LiF in Fm-3m, +1% biaxial strain in the (111) plane, other dimensions held by PBE (remark: doubtful) → hole mass (harmonic mean over directions) 2.485 m_e
delta-titanium hydride by WC → density of states within about 0.2 eV of the Fermi level 0.567 states/eV per atom, mean Fermi velocity 1.930 10⁵ m/s
cubic potassium hexafluoroaluminate by r2SCAN → electronic permittivity by r2SCAN 1.91
AgMn$_2$O$_4$ in Imma by r2SCAN+U → calculated least direct gap 0.60 eV
KIrS2 in R-3m, temperature: 300 by Boltzmann equation in r2SCAN → mean lattice thermal conductivity at 300 K by the Boltzmann equation in r2SCAN 13.81 W/(m K)
Ru$_3$Al in Pm-3n by AM05 (remark: doubtful) → density of states within about 0.2 eV of the Fermi level 1.156 states/eV per atom
Na$_4$H$_3$Cl in Pm-3m by AM05 → hole mass (harmonic mean over directions) 1.285 m_e
BaCrP in P4/nmm by r2SCAN+rVV10 → largest atomic moment 3.04 μB, magnetisation 0.00 T, size of the spin polarisation at Fermi level 0.0 %, lead of parallel spins over the best other order -277 meV per magnetic atom